PdPtB (P2/m, #10) | PET-MAD-S 1.6 (machine-learned potential) | cell volume V (Z = 2) 77.68 Å³ | volume per atom 12.95 Å³
Ca3NSb (P6_3/mmc, #194) | HSE06 | unit cell volume (10 atoms) 242.5 Å³
PbSi5Ge6 (P3m1, #156) | PBE | unit-cell volume (12 atoms) 285.5 Å³ | volume per atom 23.79 Å³
LiVTe2 (P-6m2) | SevenNet-l3i5 (machine-learned potential) | conventional cell volume (16 atoms) 383.2 Å³
indium monotelluride (P6_3/mmc, #194) | r2SCAN+rVV10 | volume of the unit cell 287.4 Å³ | number of atoms in the cell 8
Ba2Ni3Ga (Pmm2, #25) | BEEF-vdW | cell volume (6 atoms) 146.3 Å³
InAl4N2As3 (R3m, #160) | PBEsol | unit cell volume (hexagonal axes, 30 atoms) 555.4 Å³
AgLi2Sb (Fm-3m) | PBE+D4 | cell volume V 271.3 Å³ | number of atoms in the cell 16